r2SCAN and r2SCAN+rVV10 predicts that ordered CdTe0.5Se0.25S0.25 (space group I-42m) has a n (E ⊥ c) of 2.627 and a refractive index for light polarized along the c axis of 2.622.
r2SCAN meta-GGA gives GeAsP (space group C2) a refractive index for light polarized at θ = 88° from z and φ = 0° from x of 2.834, a refractive index nb (E ∥ b) of 3.012 and a refractive index for light polarized at θ = 2° from z and φ = 180° from x of 3.059.
r2SCAN meta-GGA predicts that In3HfF7 (space group Cm) has a refractive index for light polarized at θ = 57° from z and φ = 0° from x of 1.750, a refractive index nb (E ∥ b) of 1.868 and a refractive index for light polarized at θ = 33° from z and φ = 180° from x of 1.930.
r2SCAN meta-GGA gives SrHfGe2O7 (space group C2) a refractive index for light polarized at θ = 28° from z and φ = 180° from x of 1.816, a refractive index nb (E ∥ b) of 1.832 and a refractive index for light polarized at θ = 62° from z and φ = 0° from x of 1.861.
r2SCAN meta-GGA gives Ba2Sr2BiSbO (space group I4mm) a n (E ⊥ c) of 2.908 and a refractive index for light polarized along the c axis of 2.686.
r2SCAN meta-GGA predicts that ordered In0.75Al0.25N (space group Cm) has a refractive index for light polarized at θ = 35° from z and φ = 180° from x of 2.573, a refractive index nb (E ∥ b) of 2.595 and a refractive index for light polarized at θ = 55° from z and φ = 0° from x of 2.629.
r2SCAN meta-GGA gives strontium tetraborate (SrB4O7) (space group Pmn2_1) a na of 1.739, a refractive index nb (E ∥ b) of 1.741 and a refractive index for light polarized along the c axis of 1.743. As measured, it has a refractive index of 1.7377 (at 589 nm, greatest principal value).